P63/mmc Ta4AlC3(0001) on I-42m Ag2ZnSnS4(001) by r2SCAN+rVV10 -> minimum distance across the interface d_min 2.45 Å, interfacial dipole energy 0.63 eV
Pd2CuKF8 [P-1, no. 2] by r²SCAN -> electron effective mass m* 9.20 m0
Fe2NiP [I-4] by r²SCAN -> total magnetic moment per atom 1.2 μ_B/atom
corundum-type Ta2Mg4O9 by r²SCAN -> formation energy -3.1 eV per atom
Al2ZrSi [Cmcm, no. 63] by r²SCAN -> free-carrier plasma frequency 3.56 eV, vF,rms 5.55 ×10⁵ m/s, product of electrical resistivity ρ and carrier mean free path λ 23.1 ×10⁻¹⁶ Ω m², minimum unscreened plasma frequency 3.08 eV, max. plasma freq. 4.34 eV, product of bulk resistivity and mean free path (ρ0λ) along the optimal axis 15.6 ×10⁻¹⁶ Ω m²
Cu2O (cuprous oxide) [Pn-3m, no. 224], nitrogen on the oxygen site complexed with nitrogen on the oxygen site by HSE06 -> pair binding energy for p-type limit, EF = Ev (> 0 is attractive) 0.15 eV, pair binding energy for EF = Ev + Eg/2 (> 0 is attractive) -0.16 eV, pair binding energy for n-type limit, EF = Ec (> 0 is attractive) -0.39 eV, pair binding energy for neutral pair from neutral constituents (> 0 is attractive) 0.14 eV
Ti3Pb2Ba2GeO12 [R3m, no. 160] by r2SCANh -> formation energy -2.7 eV per atom
Be2SiS4 [I-42m, no. 121] by HSE06 -> formation energy -0.9 eV per atom
RuK2F5 [C2/m, no. 12] by r²SCAN -> closest Ru–F contact distance 1.98 Å, closest K–F contact distance 2.61 Å
Ni8ZnSn2 [Immm] by r²SCAN -> principal EFG component Vzz at the Zn site -1.23 ×10²¹ V/m², asymmetry parameter of the electric field gradient at Zn 0.39, absolute value of eQV_zz/h at the zinc nucleus 3.63 MHz, Zn NQR frequency ν_NQR (highest line) 1.06 MHz, principal EFG component Vzz at the Sn site -10.6 ×10²¹ V/m², asymmetry parameter of the electric field gradient at Sn 0.01
(110) Zn2HgS3 surface [P21, no. 4], 7.6 Å thick layer by r²SCAN -> conduction band minimum below the vacuum level 4.1 eV
C12H10I3N2Sb [P-1, no. 2] by r2SCAN+rVV10 -> energy above the hull (EAH) 219 meV per atom, cohesive energy 4.77 eV per atom, volumetric mass density 2.77 g/cm³, heat of formation with spin-orbit effects included -0.033 eV per atom
Cd2HgSeS2 [Cmc21, no. 36], lithium on the mercury site, under the most favorable growth conditions for the defect by r2SCAN+rVV10 with HSE06 band edges (remark: further charges may be stable) -> formation energy E_f of the defect with charge +1 for a Fermi level at the top of the valence band 1.40 eV, formation energy E_f of the defect with charge 0 for a Fermi level at the top of the valence band 0.91 eV, formation energy E_f of the defect with charge -1 for a Fermi level at the top of the valence band 1.02 eV
fluorite uranium dioxide by LDA -> total magnetic moment per atom 0.7 μ_B/atom
AlGa2Ir2FeZr3 [Cm, no. 8] by r²SCAN -> Fermi-level DOS projected onto Zr 4d orbitals (per eV per Zr atom) 0.26, Fermi-level DOS projected onto Fe 3d orbitals (per eV per Fe atom) 0.53, Fermi-level DOS projected onto Ir 5d orbitals (per eV per Ir atom) 0.19, Fermi-level DOS projected onto Ga 4s orbitals (per eV per Ga atom) 0.017, Fermi-level DOS projected onto Ga 4p orbitals (per eV per Ga atom) 0.15, Fermi-level DOS projected onto Al 3p orbitals (per eV per Al atom) 0.16
a-O60Ga40, iodine on the oxygen site by HSE06 (remark: this method failed its lab check; a learned potential made the glass; only 2 of 6 sites gave a value) -> standard deviation of the (+1/0) charge transition level above the VBM across sites 0.64 eV, standard deviation of the (0/-1) charge transition level above the VBM across sites 0.23 eV